Simulation summary

At the r2SCAN level, InLaLuMg (space group F4̄3m, No. 216) shows a mass per unit volume of 6.77 g cm⁻³, a decomposition energy (negative if stable) of 49 meV/atom, an atomization energy per atom of 3.45 eV/atom and a density of states at the Fermi level of 0.70 per eV per atom. At the r2SCAN level, ZnRu2O6 (space group P42/mnm) shows a principal component of the electric field gradient at the zinc site of -1.28 ×10²¹ V/m², an asymmetry parameter of the electric field gradient at Zn of 0.59, an absolute value of eQV_zz/h at the zinc nucleus of 3.78 MHz, a maximum zinc nuclear quadrupole resonance (NQR) frequency of 1.07 MHz, a principal component of the electric field gradient at the ruthenium site of -2.81 ×10²¹ V/m² and an asymmetry parameter of the electric field gradient at Ru of 0.97. According to r2SCAN, F₂La₂SSe (space group P4mm, No. 99) (evaluated at temperature T = 600 K) has a phononic part of the thermal conductivity for heat flow along the crystallographic a axis of 1.8 W/(m·K), a κ_lat (b axis) of 1.8 W/(m·K) and a κL along c of 1.6 W/(m·K). According to r2SCAN+U, FeMn₃O₁₆P₄ (space group Pm, No. 6) has a K0 of 53 GPa. According to r2SCAN+rVV10 and r2SCAN, CuGaGeTe4 (space group I-4) has a maximum longitudinal piezoelectric stress coefficient of 0.19 C/m2, a max. longitudinal piezo coefficient d of 3.8 pC/N, a largest shear component of the piezoelectric strain tensor of 8.6 pC/N, an absolute value of the hydrostatic piezoelectric charge coefficient of 0.0 pC/N, a maximum g33 over all directions of 28.5 mV m/N and a max. coupling kt² of 0.4 %. According to r2SCAN, cubic perovskite BaNbO₃ (spin-orbit: if heavy) has a r2SCAN resistivity of a square wire of width 8 nm at room temperature, including any spin-orbit correction of 20.7 uOhm cm. At the PBEsol level, Cu₅Sb (space group C2/m, No. 12) shows an electronic density of states near the Fermi level (within about 0.2 eV) of 0.281 states/eV per atom. At the HSE06 + spin-orbit coupling level, conduction-band electrons in F₆GaInMg (space group P312, No. 149) shows a Seebeck coefficient (1e+18 cm⁻³ doping, 600 K) of -670 uV/K, a Seebeck coefficient (1e+19 cm⁻³ doping, 600 K) of -472 uV/K, a Seebeck coefficient (1e+20 cm⁻³ doping, 600 K) of -278 uV/K and a Seebeck coefficient (1e+21 cm⁻³ doping, 600 K) of -109 uV/K. At the PBEsol level, NSbTi₂ (space group R3m, No. 160) shows a lowest optical-branch frequency at the BZ center (negative for an imaginary mode) of 131.5 cm-1, a basal-plane resistivity due to electron-phonon scattering at room temperature of 16.65 uOhm cm, a phonon-limited electrical resistivity ρc at room temperature of 24.67 uOhm cm, an electron-phonon coupling strength λ of 0.423 and an electronic MFP λe (T = 300 K) of 6.233 nm. According to HSE06, S vacancy in Ge2SiS4 (space group P21/c) (site 4e at 0.25 0.54 0.41) (remark: further charges may be stable) has a transition level (2+/0) above Ev of 1.03 eV and a transition level (2+/0) below Ec of 2.01 eV. At the r2SCAN level, Ca2Ce3NpN6 (space group C2/m) shows a nearest-neighbour bond length d(Np–N) of 2.40 angstrom, a nearest-neighbour bond length d(Ce–N) of 2.44 angstrom and a nearest-neighbour bond length d(Ca–N) of 2.59 angstrom. According to r2SCAN, Al₂MnPd₅ (space group I4/mmm, No. 139) has a net spin moment of 0.00 μB/atom.